Calculated properties

* Nb4Ru4Ir5 (space group I4/m): r2SCAN meta-GGA cell volume V (26 atoms) 392.1 Å³
* PdSeO3 (space group P2_1/m): DFT (PBE) cell volume V 169.5 Å³, number of atoms in the cell 10